1. BaSr3Ti4O12 [P4/mmm]: HSE06 V/N 12.0 A^3/atom